DFT results

[DFT-PBE] Co2PbCO (#69): volume of the conventional unit cell (40 atoms) = 621.2 Å³, volume per atom = 15.53 Å³
[DFT-PBEsol] Al3NiTi2 (#156): volume of the conventional unit cell (Z = 1) = 90.73 Å³
[DFT-PBE] CdZnGeO4 (Pmma): volume of the conventional unit cell = 170.4 Å³, number of atoms in the cell = 14, volume per atom = 12.17 Å³
[DFT-r2SCAN] Fe3LuBaO7 (#149): volume of the conventional unit cell (12 atoms) = 170.8 Å³, volume per atom = 14.23 Å³
[DFT-PBEsol] Fe6GaIn (P4/mmm): volume of the conventional unit cell = 99.41 Å³, number of formula units Z = 1
[DFT-r2SCAN] Ir2W3Ti3 (#25): volume of the conventional unit cell = 123.8 Å³, number of atoms in the cell = 8, volume per atom = 15.47 Å³
[vdW-DF3-opt2] hexagonal Pd2Ge (P-62m): volume of the conventional unit cell (9 atoms) = 135.5 Å³, volume per atom = 15.06 Å³
[rev-vdW-DF2] SnSi7 (I-42m): volume of the conventional unit cell = 350.0 Å³, number of formula units Z = 2
[Stillinger-Weber (force field)] Zn4S2SeTe (P-4m2): volume of the conventional unit cell (8 atoms) = 183.7 Å³
[DFT-r2SCAN] MoIn2O5 (#15): volume of the conventional unit cell (Z = 4) = 405.4 Å³, volume per atom = 12.67 Å³
[DFT-HSE06] TaHfTiGe6 (#3): volume of the conventional unit cell (9 atoms) = 147.1 Å³
[PET-OMat-S (machine-learned potential)] In2AuTi (#123): volume of the conventional unit cell (Z = 1) = 78.63 Å³, volume per atom = 19.66 Å³
[vdW-DF-cx] GeTiO3 (Pm-3m): volume of the conventional unit cell (Z = 1) = 57.05 Å³, volume per atom = 11.41 Å³
[DFT-PBE] tungstic oxide (WO3) (#129): volume of the conventional unit cell = 114.7 Å³, number of atoms in the cell = 8
[DFT-PBEsol] Rh (Fm-3m): volume of the conventional unit cell (4 atoms) = 54.52 Å³, volume per atom = 13.63 Å³
[PBE+D3] Ir2S3 (Pbcn): volume of the conventional unit cell = 311.4 Å³, number of atoms in the cell = 20
[PET-OMat-S (machine-learned potential)] FeV2 (#164): volume of the conventional unit cell = 72.95 Å³, number of formula units Z = 2, volume per atom = 12.16 Å³
[DFT-r2SCAN] AlBaSi5O2N7 (#1): volume of the conventional unit cell (16 atoms) = 195.7 Å³
[DFT-r2SCAN] LiAgMn2Zr2S8 (Imm2) (remark: not the ground state): volume of the conventional unit cell = 575.0 Å³, number of atoms in the cell = 28
[r2SCAN+rVV10] CdHg4TeSe4 (#160): volume of the conventional unit cell (hexagonal axes, 30 atoms) = 899.4 Å³
[MACE-MPA-0 (machine-learned potential)] Al2Co (#164): volume of the conventional unit cell = 40.56 Å³, number of atoms in the cell = 3, volume per atom = 13.52 Å³
[MACE-MPA-0 (machine-learned potential)] Ti2TaBa3O9 (#123): volume of the conventional unit cell (15 atoms) = 204.8 Å³
[PET-OMAD-S (machine-learned potential)] ZnCdMg2Te4 (#8): volume of the conventional unit cell = 1029 Å³, number of atoms in the cell = 32, volume per atom = 32.17 Å³
[DFT-r2SCAN] Cu3PtPd2 (#65): volume of the conventional unit cell = 319.7 Å³, number of formula units Z = 4
[DFT (LDA)] RhRu2 (#15): volume of the conventional unit cell (Z = 4) = 157.0 Å³, volume per atom = 13.09 Å³
[r2SCAN+rVV10] ScKRb2Br6 (#12): volume of the conventional unit cell (Z = 2) = 704.6 Å³
[DFT-r2SCAN] Al3BN3Sb (#156): volume of the conventional unit cell (8 atoms) = 104.0 Å³
[DFT-r2SCAN] Hf2YKO6 (#38): volume of the conventional unit cell (20 atoms) = 272.8 Å³
[DFT-r2SCAN] Al4ZnNi (#141): volume of the conventional unit cell = 384.0 Å³, number of formula units Z = 4
[DFT-r2SCAN] TiMnRbS3 (#2): volume of the conventional unit cell = 544.3 Å³, number of atoms in the cell = 24, volume per atom = 22.68 Å³
[DFT-r2SCAN] lanthanum beryllate (La2Be2O5) (#15): volume of the conventional unit cell = 411.5 Å³, number of formula units Z = 4, volume per atom = 11.43 Å³
[DFT-r2SCAN] Zn3Ca4Ge (#166): volume of the conventional unit cell (hexagonal axes, Z = 3) = 577.9 Å³, volume per atom = 24.08 Å³